First-principles data

## Ni15Fe4V [P4/mmm]
r2SCAN results
E above hull: 12 meV/atom
cohesion energy: 4.79 eV per atom
density of states at the Fermi energy: 0.60 per eV per atom
bare Sommerfeld coefficient: 28.0 mJ/(mol K²)
mass per unit volume: 8.83 g/cc

## RuCePO [P4/nmm]
r2SCAN results
E above hull: 0.0 meV/atom
cohesion energy: 6.35 eV per atom
density of states at the Fermi energy: 0.64 per eV per atom
bare Sommerfeld coefficient: 6.00 mJ/(mol K²)
mass per unit volume: 7.37 g/cc
experiment: Sommerfeld coefficient = 76.8 mJ/(mol K²) (ZrCuSiAs type)

## Ca2Pd3AuIn2 [P3m1]
r2SCAN results
E above hull: 35 meV/atom
cohesion energy: 3.80 eV per atom
density of states at the Fermi energy: 0.44 per eV per atom
bare Sommerfeld coefficient: 8.24 mJ/(mol K²)
mass per unit volume: 8.19 g/cc
formation energy E_f calculated with spin–orbit coupling (SOC): -0.715 eV per atom

## Ni3Er2B6 [Cmmm]
r2SCAN results
E above hull: 0.0 meV/atom
density of states at the Fermi energy: 0.33 per eV per atom
bare Sommerfeld coefficient: 8.5 mJ/(mol K²)
mass per unit volume: 8.47 g/cc
total magnetic moment μ_tot excluding 4f electrons: 0.52 μB per formula unit

## Ag3TlBr2Cl6 [C2/m]
r²SCAN+rVV10 results
E above hull: 19 meV/atom
cohesion energy: 2.53 eV per atom
density of states at the Fermi energy: 0.15 per eV per atom
bare Sommerfeld coefficient: 4.2 mJ/(mol K²)
mass per unit volume: 5.05 g/cc
formation energy E_f calculated with spin–orbit coupling (SOC): -0.634 eV per atom

## MgHf2Co2Ir2Al [P-4m2]
r2SCAN results
E above hull: 15 meV/atom
cohesion energy: 5.93 eV per atom
density of states at the Fermi energy: 0.27 per eV per atom
bare Sommerfeld coefficient: 5.04 mJ/(mol K²)
mass per unit volume: 12.53 g/cc
formation energy E_f calculated with spin–orbit coupling (SOC): -0.716 eV per atom

## Eu6OsO12 [R-3]
r2SCAN results
E above hull: 0.0 meV/atom
cohesion energy: 5.69 eV per atom
density of states at the Fermi energy: 0.71 per eV per atom
bare Sommerfeld coefficient: 31.7 mJ/(mol K²)
mass per unit volume: 7.92 g/cc
formation energy E_f calculated with spin–orbit coupling (SOC): -2.806 eV per atom

## NiYbH3 [Pm-3m]
r2SCAN results
E above hull: 13 meV/atom
cohesion energy: 3.28 eV per atom
density of states at the Fermi energy: 0.43 per eV per atom
bare Sommerfeld coefficient: 5.15 mJ/(mol K²)
mass per unit volume: 9.20 g/cc
formation energy E_f calculated with spin–orbit coupling (SOC): -0.544 eV per atom

## Hf3Pd4In2 [P-3m1]
r2SCAN results
E above hull: 82 meV/atom
cohesion energy: 5.10 eV per atom
density of states at the Fermi energy: 0.41 per eV per atom
bare Sommerfeld coefficient: 8.73 mJ/(mol K²)
mass per unit volume: 12.19 g/cc
formation energy E_f calculated with spin–orbit coupling (SOC): -0.623 eV per atom

## Au2Sr3Si4 [C2/m]
r2SCAN results
E above hull: 27 meV/atom
cohesion energy: 4.11 eV per atom
density of states at the Fermi energy: 0.39 per eV per atom
bare Sommerfeld coefficient: 8.28 mJ/(mol K²)
mass per unit volume: 5.91 g/cc
formation energy E_f calculated with spin–orbit coupling (SOC): -0.694 eV per atom

## La4AlSnO [Cmcm]
r2SCAN results
E above hull: 83 meV/atom
cohesion energy: 4.90 eV per atom
density of states at the Fermi energy: 0.73 per eV per atom
bare Sommerfeld coefficient: 11.97 mJ/(mol K²)
mass per unit volume: 5.77 g/cc
formation energy E_f calculated with spin–orbit coupling (SOC): -1.273 eV per atom

## CaY2Se3 [P-3m1]
r2SCAN results
E above hull: 0.0 meV/atom
cohesion energy: 5.10 eV per atom
density of states at the Fermi energy: 0.32 per eV per atom
bare Sommerfeld coefficient: 4.50 mJ/(mol K²)
mass per unit volume: 5.13 g/cc

## Al3Pt4ScSr2 [P-4m2]
r2SCAN results
E above hull: 33 meV/atom
cohesion energy: 5.17 eV per atom
density of states at the Fermi energy: 0.49 per eV per atom
bare Sommerfeld coefficient: 11.6 mJ/(mol K²)
mass per unit volume: 8.75 g/cc
formation energy E_f calculated with spin–orbit coupling (SOC): -1.040 eV per atom

## Sc3Pd12Bi [P4/mmm]
r2SCAN results
E above hull: 1 meV/atom
cohesion energy: 4.69 eV per atom
density of states at the Fermi energy: 0.38 per eV per atom
bare Sommerfeld coefficient: 14.4 mJ/(mol K²)
mass per unit volume: 10.48 g/cc
formation energy E_f calculated with spin–orbit coupling (SOC): -0.700 eV per atom

## Zn4Ti [Imma]
r2SCAN results
E above hull: 21 meV/atom
cohesion energy: 2.28 eV per atom
density of states at the Fermi energy: 0.53 per eV per atom
bare Sommerfeld coefficient: 6.25 mJ/(mol K²)
mass per unit volume: 7.05 g/cc

## Zn3Au5 [Immm]
r2SCAN results
E above hull: 19 meV/atom
cohesion energy: 2.86 eV per atom
density of states at the Fermi energy: 0.27 per eV per atom
bare Sommerfeld coefficient: 5.12 mJ/(mol K²)
mass per unit volume: 15.15 g/cc
formation energy E_f calculated with spin–orbit coupling (SOC): -0.180 eV per atom

## Zn2Ni5Ta [I4/mmm]
r2SCAN results
E above hull: 0.0 meV/atom
cohesion energy: 4.57 eV per atom
density of states at the Fermi energy: 0.32 per eV per atom
bare Sommerfeld coefficient: 5.92 mJ/(mol K²)
mass per unit volume: 10.65 g/cc
formation energy E_f calculated with spin–orbit coupling (SOC): -0.307 eV per atom

## CoTi8Sb2 [C2/m]
r2SCAN results
E above hull: 95 meV/atom
cohesion energy: 4.60 eV per atom
density of states at the Fermi energy: 0.64 per eV per atom
bare Sommerfeld coefficient: 16.5 mJ/(mol K²)
mass per unit volume: 6.09 g/cc
formation energy E_f calculated with spin–orbit coupling (SOC): -0.300 eV per atom

## InNi4Sr2Ge3 [P-4m2]
r2SCAN results
E above hull: 78 meV/atom
cohesion energy: 4.04 eV per atom
density of states at the Fermi energy: 0.64 per eV per atom
bare Sommerfeld coefficient: 15.0 mJ/(mol K²)
mass per unit volume: 6.84 g/cc

## Y2CoSi3 [Fmmm]
r2SCAN results
E above hull: 27 meV/atom
cohesion energy: 5.27 eV per atom
density of states at the Fermi energy: 0.35 per eV per atom
bare Sommerfeld coefficient: 4.92 mJ/(mol K²)
mass per unit volume: 4.82 g/cc

## AgNi4La2P3 [P-4m2]
r2SCAN results
E above hull: 127 meV/atom
cohesion energy: 4.79 eV per atom
density of states at the Fermi energy: 0.49 per eV per atom
bare Sommerfeld coefficient: 11.7 mJ/(mol K²)
mass per unit volume: 7.39 g/cc

## Au8Mg2Ge [Immm]
r2SCAN results
E above hull: 67 meV/atom
cohesion energy: 3.39 eV per atom
density of states at the Fermi energy: 0.29 per eV per atom
bare Sommerfeld coefficient: 7.5 mJ/(mol K²)
mass per unit volume: 14.33 g/cc
formation energy E_f calculated with spin–orbit coupling (SOC): -0.238 eV per atom

## Hf6FeCo5 [Immm]
r2SCAN results
E above hull: 3 meV/atom
cohesion energy: 5.91 eV per atom
density of states at the Fermi energy: 0.39 per eV per atom
bare Sommerfeld coefficient: 11.0 mJ/(mol K²)
mass per unit volume: 12.4 g/cc
formation energy E_f calculated with spin–orbit coupling (SOC): -0.382 eV per atom

## In3Cu8Mg [R3m]
r2SCAN results
E above hull: 5 meV/atom
cohesion energy: 3.41 eV per atom
density of states at the Fermi energy: 0.33 per eV per atom
bare Sommerfeld coefficient: 9.4 mJ/(mol K²)
mass per unit volume: 8.42 g/cc